First-principles data

| formula | space group | case | method | remark | result |
|---|---|---|---|---|---|
| zircon-type calcium chromate | - | dysprosium at the calcium position | r2SCAN with HSE06 band edges | further charges may be stable; Its formation energy is below zero at every Fermi level, so either the crystal takes up this defect in bulk, or a competing phase that would limit it isn't listed | unpaired electron count excluding 4f shells at charge +1 0.00; unpaired electron count excluding 4f shells at charge 0 1 |
| Li2(OH)I | Pnma, No. 62 | holmium at the lithium position | r2SCAN with HSE06 band edges | - | unpaired electron count excluding 4f shells at charge +2 0.00; unpaired electron count excluding 4f shells at charge +1 1; unpaired electron count excluding 4f shells at charge -1 1 |
| takedaite (calcium orthoborate) | - | praseodymium at the calcium position | r2SCAN with HSE06 band edges | - | unpaired electron count excluding 4f shells at charge +1 0.00; unpaired electron count excluding 4f shells at charge 0 1; unpaired electron count excluding 4f shells at charge -1 0.00 |
| Ta2Ni3S8 | Pbam, No. 55 | thulium at the nickel position, Wyckoff site 4g, x = 0.15, y = 0.27, z = 0 | r2SCAN with HSE06 band edges | further charges may be stable | unpaired electron count excluding 4f shells at charge +1 0.00; unpaired electron count excluding 4f shells at charge 0 1 |
| zincblende magnesium sulfide | - | praseodymium at the magnesium position | r2SCAN with HSE06 band edges | further charges may be stable | unpaired electron count excluding 4f shells at charge +1 0.00; unpaired electron count excluding 4f shells at charge 0 1 |
| erbium phosphate (ErPO4) | I41/amd, No. 141 | manganese at the erbium position | r2SCAN with HSE06 band edges | - | unpaired electron count excluding 4f shells at charge +1 3; unpaired electron count excluding 4f shells at charge 0 4; unpaired electron count excluding 4f shells at charge -1 5; unpaired electron count excluding 4f shells at charge -3 5; unpaired electron count excluding 4f shells at charge -4 4 |
| AuPS4 | P-1, No. 2 | holmium at the gold position, site multiplicity 1, Wyckoff letter h, frac. coords 0.5 0.5 0.5 | r2SCAN+rVV10 with HSE06 band edges | - | unpaired electron count excluding 4f shells at charge +1 1; unpaired electron count excluding 4f shells at charge 0 0.00; unpaired electron count excluding 4f shells at charge -2 0.00 |
| MgBeS2 | I-42d, No. 122 | thulium at the magnesium position | r2SCAN with HSE06 band edges | further charges may be stable | unpaired electron count excluding 4f shells at charge +1 0.00; unpaired electron count excluding 4f shells at charge 0 1 |
| Sr2Zr3O8 | C2/m, No. 12 | praseodymium at the strontium position | r2SCAN with HSE06 band edges | further charges may be stable | unpaired electron count excluding 4f shells at charge +1 0.00; unpaired electron count excluding 4f shells at charge 0 1 |
| NaPrTe2 | Fd-3m, No. 227 | sodium-on-praseodymium antisite | r2SCAN+rVV10 with HSE06 band edges | further charges may be stable | unpaired electron count excluding 4f shells at charge 0 0.00; unpaired electron count excluding 4f shells at charge -1 1; unpaired electron count excluding 4f shells at charge -2 0.00 |
| pseudowollastonite-type barium germanate | C2/c, No. 15 | neodymium at the barium position, Wyckoff site 8f, x = 0.09, y = 0.24, z = 0.5 | r2SCAN with HSE06 band edges | - | unpaired electron count excluding 4f shells at charge +1 0.00; unpaired electron count excluding 4f shells at charge 0 1; unpaired electron count excluding 4f shells at charge -1 0.00 |
| RbTmO2 | R-3m, No. 166 | vanadium at the thulium position | r2SCAN with HSE06 band edges | - | unpaired electron count excluding 4f shells at charge +2 0.00; unpaired electron count excluding 4f shells at charge +1 1; unpaired electron count excluding 4f shells at charge 0 2; unpaired electron count excluding 4f shells at charge -1 3 |
| molybdenite (molybdenum disulphide) | P63/mmc, No. 194 | gadolinium at the molybdenum position | r2SCAN+rVV10 with HSE06 band edges | further charges may be stable | unpaired electron count excluding 4f shells at charge 0 1 |
| CaCuAs | P63/mmc | Tb on Ca's site | r2SCAN with HSE06 band edges | - | unpaired electron count excluding 4f shells at charge +1 0.00; unpaired electron count excluding 4f shells at charge 0 1 |
| RbDyS2 | R-3m, No. 166 | magnesium at the dysprosium position | r2SCAN+rVV10 with HSE06 band edges | - | unpaired electron count excluding 4f shells at charge +1 0.00; unpaired electron count excluding 4f shells at charge 0 1; unpaired electron count excluding 4f shells at charge -1 0.00 |
| normal spinel magnesium orthotitanate | Fd-3m, No. 227 | praseodymium at the magnesium position | r2SCAN with HSE06 band edges | further charges may be stable | unpaired electron count excluding 4f shells at charge +1 0.00; unpaired electron count excluding 4f shells at charge 0 1 |
| Y3TaO7 | C2221 | Gd on Y's site, site 4a at -0.03 0 0 | r2SCAN with HSE06 band edges | Its formation energy is below zero at every Fermi level, so either the crystal takes up this defect in bulk, or a competing phase that would limit it isn't listed | unpaired electron count excluding 4f shells at charge +3 1; unpaired electron count excluding 4f shells at charge +2 0.00; unpaired electron count excluding 4f shells at charge +1 1; unpaired electron count excluding 4f shells at charge 0 0.00; unpaired electron count excluding 4f shells at charge -2 0.00 |
| KNdS2 | R-3m | Co on Nd's site | r2SCAN+rVV10 with HSE06 band edges | - | unpaired electron count excluding 4f shells at charge +4 4; unpaired electron count excluding 4f shells at charge +2 4; unpaired electron count excluding 4f shells at charge +1 1; unpaired electron count excluding 4f shells at charge -1 3; unpaired electron count excluding 4f shells at charge -2 2 |